1. ErAc₂ScO₆ (space group P2₁/c, monoclinic): DFT (r2SCAN) energy spacing of the two uppermost valence bands 0.00 eV
2. Ti<sub>2</sub>GdO<sub>5</sub> (space group Pbam): hybrid DFT (HSE06) calculated smallest valence-to-conduction band separation at the same k-point 1.76 eV
3. Au<sub>2</sub>CaBr<sub>8</sub> (space group I422): r²SCAN+rVV10 effective hole mass parallel to the ab plane 3.1 m_0, hole mass parallel to the c-axis 1.7 m_0
4. BiAuF8 (space group P21/m): r²SCAN+rVV10 principal EFG component V<sub>zz</sub> at the Bi site 27.8 ×10²¹ V/m², quadrupole asymmetry parameter for bismuth 0.38, magnitude of C<sub>Q</sub>(Bi) 283 MHz, highest nuclear quadrupole resonance frequency of bismuth 46.6 MHz
5. RuAsSe (space group P21/c), (001) surface, 8.5 Å film: MVS (remark: doubtful: a missing or small moment may come from starting with too little spin, or none) E<sub>vac</sub> − E<sub>F</sub> 5.0 eV
6. ZnCuP<sub>2</sub>O<sub>7</sub> (space group P-1): DFT (r2SCAN) conduction-band effective mass 11° off the ac-plane normal 12 m_0, m<sub>e</sub>* (13° from [100]) 48 m_0
7. AlGa<sub>3</sub>Ti<sub>5</sub> (space group P6<sub>3</sub>/mcm): DFT (r2SCAN) largest spin magnetic moment in an atom-centered sphere 0.52 Bohr magnetons
8. V<sub>3</sub>NbCo<sub>4</sub> (space group I4/mmm): PET-OMat-S (machine-learned potential) VRH shear modulus G 64.56 GPa, VRH Young's modulus 175.6 GPa, ω<sub>max</sub>(Γ) of the simulation cell 319.4 cm^-1, CoV–CoNb mixing energy (P4/mmm endmembers as reference) 33.31 meV per atom, Hill-averaged Poisson ratio 0.360, speed of sound (longitudinal, polycrystalline) 6.048 km s⁻¹
9. BiAgP<sub>2</sub>S<sub>6</sub> (space group P-1): r²SCAN+rVV10 calculated hydrostatic deformation potential of the lowest direct gap (dE/d ln V) -0.15 eV, bulk modulus B 25.6 GPa
10. Cs3PO4 (space group Pnma): DFT (r2SCAN) E<sub>hull</sub> 0.0 meV per atom, cohesive energy per atom 4.45 eV per atom, calculated density 4.63 g/cm^3
11. ScMg2Au3 (space group P4/mmm): DFT (r2SCAN) real dielectric function ε<sub>1</sub>(633 nm) -12, ε<sub>2</sub> at 633 nm 14
12. Ni<sub>4</sub>AuPdRh<sub>2</sub>Ge<sub>4</sub> (space group I4mm): SOGGA N(E) within ~0.4 eV of E<sub>F</sub> 0.308 states/eV per atom
13. ZnGeO<sub>3</sub> (space group C2/c), at 300 K: DFT (r2SCAN) 100 × F<sub>cubic</sub>/F<sub>harmonic</sub> at classical thermal displacements 15, four-phonon percentage of the total scattering rate of heat-carrying phonons 11, percent of lattice heat conduction due to interband phonon tunneling 11
14. ordered In<sub>0.5</sub>Al<sub>0.25</sub>Ga<sub>0.25</sub>Sb<sub>0.25</sub>As<sub>0.75</sub> (space group Cm): DFT-PBEsol lowest optical phonon frequency at Γ (imaginary shown as negative) 55.51 cm^-1
15. LuLiC<sub>2</sub>O<sub>6</sub> (space group R-3), +2.4% uniaxial strain along [0001]: rMS-RPBEl average volume per atom 11 Å3/atom
16. β-LiSn (space group I41/amd): PBEsol + SOC electrical resistivity along the a axis at 300 K 23 uOhm cm, electrical resistivity along the c axis at 300 K 22 uOhm cm [experiment: LiSn (P2/m): resistivity = 30.1 μΩ cm (323 K, electrical conductivity)]